r2SCAN meta-GGA gives Zr2NiPd in #38 a states at the Fermi level of 0.53 per eV per atom.

r2SCAN+rVV10 gives C11H20PPd in #2 a field gradient Vzz (P) of -7.72 ×10²¹ V/m² and a field gradient's asymmetry (P) of 0.14.

r2SCAN meta-GGA gives GaAl11 in #191 a permittivity at 633 nm (ε1) of -61 and a permittivity at 633 nm (ε2) of 15.

r2SCAN+rVV10 predicts that P42/mnm RuO2(100) on Pnma HfSi(110) has a work of separation of 4.05 J/m², a shortest distance across of 1.75 Å and a contact potential of 1.99 eV.

DFT (PBEsol) gives the (100) surface of Cu2Ru3O8 in C2/m (9.4 Å film) (remark: doubtful) a surface energy of 0.34 J/m².

r2SCAN meta-GGA predicts that W3Al4 in #139 has a plasma frequency of 3.95 eV, a rms Fermi velocity of 3.98 ×10⁵ m/s, a resistivity times mean free path of 14.0 ×10⁻¹⁶ Ω m², a lowest plasma frequency of 2.21 eV, a highest plasma frequency of 4.57 eV and a resistivity times mean free path along best axis of 10.7 ×10⁻¹⁶ Ω m².

r2SCAN + SOC gives Sn(PO4)(OH) in #2 a r2SCAN gap with the coupling of 4.11 eV.

DFT (PBEsol) gives ordered SrZr0.5Ti0.5O3 in #12 ((001) biaxial strain, ε = -0.8%) a lowest optical phonon at the zone centre (negative if imaginary) of 69.37 cm⁻¹, a mean electronic relative permittivity of 5.362 and a long-wavelength refractive index (mean over directions) of 2.316.